Calculated properties

tetragonal Ti<sub>8</sub>CoPd<sub>3</sub> in P4/mmm, tetragonal, +3% (110) biaxial strain by PBEsol+DMFT -> electronic heat capacity coefficient γ 29.89 mJ/(mol K²)
tetragonal Co<sub>4</sub>Ge<sub>5</sub> in P-4c2, tetragonal by r2SCAN meta-GGA -> energy above hull 73 meV/atom, cohesive energy 4.28 eV/atom, states at Fermi level 0.06 per eV per atom, unenhanced Sommerfeld coefficient 1.35 mJ/(mol K²), density 8.05 g/cm³
rock-salt manganese mononitride (MnN) in Fm-3m, cubic by r2SCAN meta-GGA -> isochoric heat capacity (50 K) 3.0 J/(mol K), isochoric heat capacity (100 K) 14.4 J/(mol K), isochoric heat capacity (200 K) 32.4 J/(mol K), isochoric heat capacity (298 K) 40.4 J/(mol K), isochoric heat capacity (600 K) 47.2 J/(mol K), isochoric heat capacity (1000 K) 48.8 J/(mol K)
monoclinic TaNiSi in P2<sub>1</sub>/m, monoclinic by r2SCAN meta-GGA -> energy above hull 48 meV/atom, cohesive energy 6.43 eV/atom, states at Fermi level 0.56 per eV per atom, unenhanced Sommerfeld coefficient 3.93 mJ/(mol K²), density 11.15 g/cm³, formation energy with spin-orbit coupling -0.666 eV/atom
γ-CuTi-type TiAg by r2SCAN meta-GGA -> vibrational entropy (50 K) 7.0 J/(mol K), vibrational entropy (100 K) 23.2 J/(mol K), vibrational entropy (200 K) 49.8 J/(mol K), vibrational entropy (298 K) 68.0 J/(mol K), vibrational entropy (600 K) 101.8 J/(mol K), vibrational entropy (1000 K) 127.0 J/(mol K)
trigonal Nb<sub>2</sub>WMoCo<sub>8</sub> in P3m1, trigonal by PBEsol+DMFT -> electronic heat capacity coefficient γ 63.42 mJ/(mol K²)
cubic PtIrSi in F-43m, cubic by DFT (PBEsol) -> lowest optical phonon at the zone centre (negative if imaginary) 188.0 cm⁻¹, mean linear thermal expansion coefficient at 300 K 6.293 10⁻⁶/K, mean Grüneisen parameter at 300 K 1.939, heat capacity at constant pressure at 300 K 68.52 J/(mol K), entropy at 298.15 K 88.41 J/(mol K)
hexagonal Mn<sub>4</sub>InSnC<sub>2</sub> in P-6m2, hexagonal by r2SCAN meta-GGA -> energy above hull 95 meV/atom, cohesive energy 4.22 eV/atom, states at Fermi level 0.38 per eV per atom, unenhanced Sommerfeld coefficient 7.20 mJ/(mol K²), density 7.49 g/cm³, formation energy with spin-orbit coupling 0.005 eV/atom
cubic Ca<sub>12</sub>Ag<sub>6</sub>In in Im-3, cubic by r2SCAN meta-GGA -> energy above hull 50 meV/atom, cohesive energy 2.60 eV/atom, states at Fermi level 0.78 per eV per atom, unenhanced Sommerfeld coefficient 34.8 mJ/(mol K²), density 3.54 g/cm³
orthorhombic LaNiAg<sub>2</sub> in Cmcm, orthorhombic by r2SCAN meta-GGA -> energy above hull 55 meV/atom, cohesive energy 3.79 eV/atom, states at Fermi level 0.49 per eV per atom, unenhanced Sommerfeld coefficient 4.60 mJ/(mol K²), density 8.58 g/cm³
monoclinic Cu<sub>2</sub>ZnSiTe<sub>2</sub>S<sub>2</sub> in C2, monoclinic by r2SCAN meta-GGA -> vibrational entropy (50 K) 35.2 J/(mol K), vibrational entropy (100 K) 98.4 J/(mol K), vibrational entropy (200 K) 199.2 J/(mol K), vibrational entropy (298 K) 269.6 J/(mol K), vibrational entropy (600 K) 402.4 J/(mol K), vibrational entropy (1000 K) 503.2 J/(mol K)
monoclinic Y<sub>2</sub>Zr<sub>4</sub>Zn<sub>3</sub>N<sub>3</sub> in C2/c, monoclinic by r2SCAN meta-GGA -> energy above hull 63 meV/atom, cohesive energy 5.28 eV/atom, states at Fermi level 0.37 per eV per atom, unenhanced Sommerfeld coefficient 10.6 mJ/(mol K²), density 6.40 g/cm³
rhombohedral La<sub>3</sub>Fe<sub>7</sub>Al<sub>2</sub> in R-3m, rhombohedral by r2SCAN meta-GGA -> energy above hull 175 meV/atom, cohesive energy 4.29 eV/atom, states at Fermi level 0.72 per eV per atom, unenhanced Sommerfeld coefficient 20.3 mJ/(mol K²), density 6.79 g/cm³
Lu3NiGa2Al3 in P-62m by PBEsol+DMFT -> electronic heat capacity coefficient γ 5.895 mJ/(mol K²)
Nb2MoRu5B2 in P4/mbm by r2SCAN meta-GGA -> energy above hull 1 meV/atom, cohesive energy 6.66 eV/atom, states at Fermi level 0.28 per eV per atom, unenhanced Sommerfeld coefficient 6.6 mJ/(mol K²), density 10.27 g/cm³
orthorhombic Ca<sub>2</sub>Cu<sub>2</sub>Si<sub>3</sub> in Cmcm, orthorhombic by r2SCAN meta-GGA -> energy above hull 63 meV/atom, cohesive energy 4.14 eV/atom, states at Fermi level 0.28 per eV per atom, unenhanced Sommerfeld coefficient 4.62 mJ/(mol K²), density 3.87 g/cm³
orthorhombic CoAgPtNiAl<sub>4</sub> in Pmmm, orthorhombic, SL with (m, n) = (1, 1) by PBEsol+DMFT -> electronic heat capacity coefficient γ 12.128 mJ/(mol K²)
cubic Ba<sub>6</sub>Ge<sub>2</sub>ON in Fm-3m, cubic by r2SCAN+rVV10 -> energy above hull 50 meV/atom, cohesive energy 3.99 eV/atom, states at Fermi level 0.72 per eV per atom, unenhanced Sommerfeld coefficient 17.1 mJ/(mol K²), density 5.32 g/cm³
hexagonal PtInGa in P-62m, hexagonal by r2SCAN meta-GGA -> energy above hull 121 meV/atom, cohesive energy 4.14 eV/atom, states at Fermi level 0.40 per eV per atom, unenhanced Sommerfeld coefficient 2.82 mJ/(mol K²), density 11.67 g/cm³, formation energy with spin-orbit coupling -0.480 eV/atom
monoclinic SrLa<sub>5</sub>Bi<sub>6</sub> in C2/m, monoclinic by r2SCAN+rVV10 -> energy above hull 32 meV/atom, cohesive energy 4.42 eV/atom, states at Fermi level 0.39 per eV per atom, unenhanced Sommerfeld coefficient 11.2 mJ/(mol K²), density 7.67 g/cm³, formation energy with spin-orbit coupling -1.242 eV/atom
trigonal CaMg<sub>5</sub>Bi<sub>3</sub> in P-3m1, trigonal by PET-MAD, harmonic, at constant volume, on a structure that the potential relaxed and DFT didn't -> harmonic heat capacity at 298 K by a learned potential 214.2 J/(mol K)
Ni<sub>5</sub>Al<sub>3</sub> phase by r2SCAN meta-GGA -> volume change on forming from the elements -9.59 %, heat of formation -432.0 kJ/mol, energy above competing phases -6.80 kJ/mol, Young's modulus 223 GPa, bulk modulus 188 GPa, shear modulus 86 GPa
orthorhombic B<sub>3</sub>N<sub>3</sub>H<sub>3</sub>Br<sub>3</sub> in Pnma, orthorhombic by r2SCAN+rVV10 -> vibrational entropy (50 K) 48 J/(mol K), vibrational entropy (100 K) 100 J/(mol K), vibrational entropy (200 K) 173 J/(mol K), vibrational entropy (298 K) 229 J/(mol K), vibrational entropy (600 K) 362 J/(mol K), vibrational entropy (1000 K) 485 J/(mol K)
V2AlC MAX phase in P63/mmc by PBEsol+DMFT -> electronic heat capacity coefficient γ 7.344 mJ/(mol K²); vs lab value: Sommerfeld coefficient = 9.08 mJ/(mol K²) (MAX phase, low-temperature heat capacity)
orthorhombic LaZn<sub>2</sub>Al<sub>5</sub> in Immm, orthorhombic by r2SCAN meta-GGA -> energy above hull 86 meV/atom, cohesive energy 3.33 eV/atom, states at Fermi level 0.48 per eV per atom, unenhanced Sommerfeld coefficient 9.12 mJ/(mol K²), density 4.50 g/cm³
trigonal BaCa<sub>2</sub>P<sub>2</sub> in P-3m1, trigonal by a learned potential, harmonic, at constant volume, on a structure that the potential relaxed and DFT didn't -> harmonic heat capacity at 298 K by a learned potential 116.5 J/(mol K)
tetragonal AgIr<sub>2</sub>Cu in P4/mmm, tetragonal by PBEsol+DMFT -> electronic heat capacity coefficient γ 13.856 mJ/(mol K²)
rhombohedral CoNiRhIr in R3m, rhombohedral by r2SCAN meta-GGA -> energy above hull 77 meV/atom, cohesive energy 5.43 eV/atom, states at Fermi level 0.86 per eV per atom, unenhanced Sommerfeld coefficient 8.08 mJ/(mol K²), density 13.59 g/cm³, formation energy with spin-orbit coupling 0.047 eV/atom
rhombohedral Ca<sub>5</sub>Y<sub>3</sub>Se<sub>8</sub> in R-3m, rhombohedral by r2SCAN+rVV10 -> energy above hull 15 meV/atom, cohesive energy 5.07 eV/atom, states at Fermi level 0.33 per eV per atom, unenhanced Sommerfeld coefficient 12.6 mJ/(mol K²), density 4.62 g/cm³
Hf-Ba-O glass (cation ratio Hf:Ba = 57:43) by r2SCAN+rVV10 (remark: a learned potential made the glass) -> vibrational entropy at 300 K 3.05 k_B per atom, zero-point energy 56.7 meV/atom
orthorhombic HfTiSi<sub>2</sub> in Pmn2<sub>1</sub>, orthorhombic by r2SCAN meta-GGA -> energy above hull 11 meV/atom, cohesive energy 5.91 eV/atom, states at Fermi level 0.23 per eV per atom, unenhanced Sommerfeld coefficient 2.12 mJ/(mol K²), density 7.40 g/cm³, formation energy with spin-orbit coupling -0.819 eV/atom
trigonal Mg<sub>2</sub>B in P-3m1, trigonal by r2SCAN meta-GGA -> energy above hull 22 meV/atom, cohesive energy 3.27 eV/atom, states at Fermi level 0.26 per eV per atom, unenhanced Sommerfeld coefficient 1.86 mJ/(mol K²), density 2.08 g/cm³